When hexagonal Nb4ZnC2Sb (space group #187) is calculated with r2SCAN, the volume of the conventional unit cell is 121.6 Å³ and the number of formula units Z is 1.